DFT results

1. Al₄SnSiSe₂ (I-4): BLYP (remark: doubtful: it includes the strain energy of another functional's geometry) energy relative to the composition-weighted average of Al₂SiSe and Al₂SnSe in their I-42d forms 12.72 meV/atom